KTlO (space group C2/m) | r2SCAN+rVV10 | cell volume (Z = 4) 272.4 Å³
LaAg5 (space group P6/mmm) | AM05 | cell volume 124.6 Å³ | number of formula units Z 1
TbNiGe2 (space group Immm) | DFT (r2SCAN) | cell volume (Z = 8) 560.3 Å³
beryllium telluride (BeTe) (space group P4/nmm) | PET-MAD-S 1.6+D3(BJ) (machine-learned potential) | cell volume (4 atoms) 94.86 Å³
SrAgP (space group P6_3/mmc) | DFT-PBE | cell volume (Z = 2) 142.3 Å³
MoGa2As4 (space group I-4) | DFT (r2SCAN) | cell volume (Z = 2) 337.4 Å³ | volume per atom 24.10 Å³
Fr2AgCl5 (space group P4/mmm) | hybrid DFT (HSE06) (remark: doubtful: it relaxed to a cell whose proportions differ from the given one's by over 8%) | cell volume (Z = 1) 299.4 Å³
(NH2S2Cl)2(S2Cl2)(Cl2)2 (space group C2) | r2SCAN+D4 | cell volume (40 atoms) 874.4 Å³ | volume per atom 21.86 Å³
In2Al3P2As3 (space group R3m) | PET-MAD-S 1.6 (machine-learned potential) | cell volume (hexagonal axes) 720.8 Å³ | number of atoms in the cell 30 | volume per atom 24.03 Å³
PdZn2 (space group P6_222) | DFT (r2SCAN) | cell volume 126.3 Å³ | number of formula units Z 3
Sc2CoAs (space group Pmmn) | DFT (r2SCAN) | cell volume (16 atoms) 307.4 Å³
Sc2Zr3N4 (space group P-3m1) | BEEF-vdW | cell volume 119.4 Å³ | number of atoms in the cell 9
B-type lanthanum(III) oxide | DFT-PBE | cell volume 507.3 Å³ | number of formula units Z 6
Ca2ZnO3 (space group C2/m) | Hartree-Fock | cell volume 305.6 Å³ | number of atoms in the cell 24
CsCl-type HfRh | DFT-PBEsol | cell volume (Z = 1) 34.01 Å³
Cd2SSe (space group P4/mmm) | PET-OMAD-S (machine-learned potential) | cell volume 84.33 Å³ | number of atoms in the cell 4